Task: estimate the DFT-HSE06 result for trirutile ZnSb₂O₆.
Answer: unit cell volume (18 atoms) 203.2 Å³

Task: estimate the DFT (LDA) result for Pd₂Nb in Immm.
Answer: unit-cell volume 89.51 Å³, number of formula units Z 2 and volume per atom 14.92 Å³

Q: What does r²SCAN+U give for NiWO4 in P2/c?
A: The unit cell volume is 128.6 Å³ and the number of formula units Z is 2.

Q: What does DFT-PBEsol give for KAsSiO in R3m?
A: The unit cell volume (hexagonal axes, 12 atoms) is 378.6 Å³.

Q: What does DFT-PBEsol give for Ga₂Au₂ScBa in P3̄m1?
A: The cell volume V is 134.8 Å³ and the number of atoms in the cell is 6.

Task: estimate the DFT-PBEsol result for AgIn₂Sb in P4/mmm.
Answer: cell volume V 94.04 Å³ and number of atoms in the cell 4

Q: What does SevenNet-l3i5 (machine-learned potential) give for KBiF4 in Cmmm?
A: The volume of the unit cell is 254.7 Å³ and the number of formula units Z is 2.

Task: estimate the DFT-r2SCAN result for PtBa₃N in Pm3̄m.
Answer: unit cell volume 155.1 Å³ and number of formula units Z 1